Simulation summary

SnSi4Ge5 in Imm2; r2SCAN; unit cell volume 452.0 Å³; number of formula units Z 2; volume per atom 22.60 Å³
ScAgTe2 in P-3m1, no. 164; PBEsol; volume of the conventional unit cell (4 atoms) 100.3 Å³
K2Cu3Se3 in Cmc2_1, no. 36; r2SCAN+rVV10; volume of the unit cell 853.4 Å³; number of atoms in the cell 32
HfZr3Pt2N2 in P3m1, no. 156; MACE-MPA-0 (machine-learned potential); unit-cell volume 126.2 Å³; number of formula units Z 1; volume per atom 15.78 Å³
Rb2LiCrCl6 in P-3m1; r2SCAN+U+rVV10; cell volume 244.3 Å³; number of formula units Z 1; volume per atom 24.43 Å³
In2Al3As5 in I-4m2; LDA; cell volume 486.7 Å³; number of atoms in the cell 20
TaPd6Al in P4/mmm, no. 123; PET-OMat-S (machine-learned potential); unit cell volume (Z = 1) 121.8 Å³; volume per atom 15.22 Å³
In4Ga4SbAs3Bi4 in R3m; PET-OMAD-S (machine-learned potential); conventional cell volume (hexagonal axes) 1473 Å³; number of formula units Z 3
HfZr4N in C2/c, no. 15; r2SCAN; unit cell volume 479.5 Å³; number of formula units Z 4
Y5Si3 in P6_3/mcm, no. 193; PET-MAD (a learned potential that was trained on r2SCAN), at its own relaxed structure and not DFT's; unit cell volume (Z = 2) 397.3 Å³; volume per atom 24.83 Å³
Cr3Si-type Nb3Sb; r2SCAN; cell volume (8 atoms) 147.0 Å³
CoCu5Sn6 in R-3, no. 148; r2SCAN; cell volume (hexagonal axes) 655.0 Å³; number of formula units Z 3
Cs2RbTlCl4 in I4/mmm, no. 139; r2SCAN+D3(BJ)-ATM; unit-cell volume 613.0 Å³; number of atoms in the cell 16
W2Mo2S5Te3 in P3m1, no. 156; rev-vdW-DF2; unit-cell volume 244.4 Å³; number of atoms in the cell 12; volume per atom 20.37 Å³
ScNbRuFe in F-43m, no. 216; r2SCAN; unit cell volume 242.7 Å³; number of atoms in the cell 16; volume per atom 15.17 Å³
Ta4Ir in I4/m; r2SCAN; volume of the unit cell 171.6 Å³; number of atoms in the cell 10; volume per atom 17.16 Å³
TaNbV in Imma, no. 74; r2SCAN-L; cell volume 201.9 Å³; number of formula units Z 4
Al4SnSiO10 in Amm2, no. 38; r2SCAN; unit cell volume (32 atoms) 322.0 Å³
CaCrF4 in I4/mcm, no. 140; r2SCAN; unit-cell volume (24 atoms) 310.8 Å³
Ag2TaNbO6 in P4/mmm; HSE06; unit cell volume 123.6 Å³; number of formula units Z 1
hexagonal close-packed Sn; WC; volume of the conventional unit cell 52.79 Å³; number of atoms in the cell 2
NbCu3 in I4/mmm, no. 139; SOGGA; unit cell volume 102.7 Å³; number of formula units Z 2
LaCeSi4 in P6/mmm, no. 191; PBE; unit cell volume 124.0 Å³; number of formula units Z 1
Ti2VC2 in R-3m, no. 166; r2SCAN; unit cell volume (hexagonal axes, Z = 3) 170.9 Å³; volume per atom 11.39 Å³
K2CaZrS4 in P2/m; PBEsol; cell volume (8 atoms) 192.2 Å³; volume per atom 24.03 Å³
Na10CaSn12 in I-43m, no. 217; r2SCAN+rVV10; unit cell volume 1385 Å³; number of formula units Z 2
Pt6Cd3Ag in Pm, no. 6; HSE06; cell volume (10 atoms) 163.9 Å³
Ti2MoWGe4Si4 in C222, no. 21; PBEsol; unit-cell volume (24 atoms) 343.8 Å³; volume per atom 14.32 Å³
SnICl in Pnma, no. 62; r2SCAN+rVV10; cell volume V (12 atoms) 379.0 Å³
IrRuRh3Pt2 in Cm, no. 8; HSE12s; cell volume V 193.9 Å³; number of formula units Z 2
CdHgSSe in P3m1, no. 156; RPBE; conventional cell volume 120.3 Å³; number of atoms in the cell 4; volume per atom 30.08 Å³
BaIr4In6 in I-42m, no. 121; r2SCAN; volume of the conventional unit cell 494.8 Å³; number of atoms in the cell 22; volume per atom 22.49 Å³